Crystal & Symmetry & System & Functional & Remark & Result \\
\hline
ZrSe$_{3}$ (001)/AgCuS (010) & - & - & r2SCAN+rVV10 with HSE06 band edges & - & valence band offset (ZrSe$_{3}$ relative to AgCuS) -0.20 eV; conduction band offset (ZrSe$_{3}$ relative to AgCuS) -0.38 eV \\
amorphous antimony-tellurium (11 at.% Sb and 89 at.% Te) & - & - & r2SCAN+rVV10 & a learned potential made the glass & c$_{v}$ (harmonic, 100 K) 0.170 J/g·K; c$_{v}$ (harmonic, 150 K) 0.183 J/g·K; c$_{v}$ (harmonic, 200 K) 0.189 J/g·K; c$_{v}$ (harmonic, 250 K) 0.191 J/g·K; c$_{v}$ (harmonic, 300 K) 0.193 J/g·K; c$_{v}$ (harmonic, 400 K) 0.194 J/g·K \\
vanadium carbide (V$_{4}$C$_{3}$) & #65 & - & DFT (r2SCAN) & - & bulk modulus 257 GPa \\
RhPdCu6 & P4/mmm & - & DFT (r2SCAN) & - & modulus of elasticity in shear 46.3 GPa; E 128 GPa; Poisson's ratio (μ) 0.38; calculated density 9.99 g cm⁻³; bulk modulus −V(∂P/∂V) 177 GPa; universal anisotropic index 3.3 \\
lanthanum indium telluride (LaInTe$_{2}$) & #38 & - & r2SCAN+rVV10 & - & conduction-band density-of-states effective mass 0.68 m0; conduction band effective density of states N$_{c}$ at 300 K 1.4e+19 cm⁻³; energy separation between the two lowest conduction bands 0.59 eV; hole mass 0.31 m0; density of states effective mass of holes 0.69 m0; N$_{v}$ at 300 K 1.4e+19 cm⁻³ \\
Ti$_{6}$TaRh$_{5}$ intermetallic & #71 & - & DFT (r2SCAN) & - & average Ti Bader charge 1.35 e; average Ta Bader charge -0.55 e; average Rh Bader charge -1.51 e \\
Y2FeIrO7 & Imma & - & r2SCAN+U & - & modulus of elasticity in shear 87.7 GPa; E 228 GPa; Poisson's ratio (μ) 0.30; calculated density 6.84 g cm⁻³; bulk modulus −V(∂P/∂V) 191 GPa; universal anisotropic index 0.14 \\
Bi2ZnO4 & C2/m & holes & HSE06 with spin–orbit coupling & - & highest power factor normalised by the relaxation time at 300 K with a Seebeck coefficient of magnitude no less than 100 microvolts per K 4.3 ×10¹⁰ W/(m K² s) \\
niobium oxide (Nb$_{6}$O$_{13}$) & #12 & - & DFT (r2SCAN) & - & mean atomic volume 14 Å³/atom \\
TlCuHfS3 & Cmcm & - & DFT (r2SCAN) & - & wavenumber ν̃ of the most intense IR line 145 cm-1; I$_{IR}$ of the strongest band 1114 km/mol; sum of infrared (IR) band intensities 3007 km/mol; highest LO frequency of the IR-active modes 323 cm-1 \\
BaLaNO & #29 & - & DFT (r2SCAN) & - & conduction-band density-of-states effective mass 0.46 m0; conduction band effective density of states N$_{c}$ at 300 K 7.9e+18 cm⁻³; energy separation between the two lowest conduction bands 0.29 eV; hole mass 2.0 m0; density of states effective mass of holes 2.0 m0; N$_{v}$ at 300 K 7.3e+19 cm⁻³ \\
α-cesium lead tribromide & - & - & r2SCAN+rVV10 & - & effective mass of electrons 0.27 m0 \\